DFT results

## Cu2CdSiS4 in Pmn21, Cu on Cd's site
DD-RSH-CAM results
charge-state transition level (-1/0) referenced to the VBM: 1.06 eV
charge-state transition level (-1/0) under the CBM: 1.94 eV

## SrMoN₃ (strontium molybdenum nitride) in P1, #1, O dopant on a N site, site 1a at 0.06 0.11 0.42
HSE06 results
remark: further charges may be stable
charge-state transition level (0/+1) referenced to the VBM: 0.86 eV
charge-state transition level (0/+1) under the CBM: 0.56 eV

## monoclinic ZrO2 in P21/c, interstitial Cu
HSE06 results
remark: further charges may be stable
charge-state transition level (+2/+3) referenced to the VBM: 0.74 eV
charge-state transition level (+2/+3) under the CBM: 4.52 eV
charge-state transition level (+1/+2) referenced to the VBM: 2.47 eV
charge-state transition level (+1/+2) under the CBM: 2.79 eV
charge-state transition level (-1/+1) referenced to the VBM: 4.63 eV
charge-state transition level (-1/+1) under the CBM: 0.63 eV

## SbAs₃Se₆ in P2₁/m, #11, Sn dopant on a Sb site
r²SCAN+rVV10 with HSE06 band edges results
charge-state transition level (-1/0) referenced to the VBM: 0.00 eV
charge-state transition level (-1/0) under the CBM: 0.94 eV